Q: What does r²SCAN+SOC give for LiAgCdSiSe$_{3}$Te [P1, triclinic]?
A: The formation energy is -0.6 eV per atom.

Task: estimate the r²SCAN+U result for BiMnWO$_{6}$ [Cc, monoclinic].
Answer: formation energy -1.9 eV per atom